Computed values

Within r²SCAN with spin–orbit coupling, Sr3Lu4O9 (R32, No. 155) is found to have a valence-band spin-splitting energy of 0.00 meV and an energy separation of the spin-split conduction bands of 0.00 meV.
Within r²SCAN+DMFT at 600 K with a fixed double counting, Co2Ni5 (C2/m) (double counting: fixed, bands: r2scan, kelvin: 600) is found to have a magnetic-ion share of the DMFT DOS at the gap edge where that share is smaller (0 if gapless or if a wide band sets the gap) of 0.00 %.
ThPtAl (P-62m) was studied in DFT-r2SCAN, where its imaginary part of the interband dielectric function at 3 eV equals 13 and its imaginary part of the interband dielectric function at 5 eV equals 11.
The point defect Eu_La in LaMg2NbN4 (Pmn21, No. 31) was studied in r²SCAN with HSE06 band edges, where its emission FWHM at 300 K for hole capture in charge state -1 equals 0.39 eV.